Calculated properties

The (112̄0) facet of UPd₂Al₃ in P6/mmm was studied in r2SCAN, where its work function equals 4.09 eV.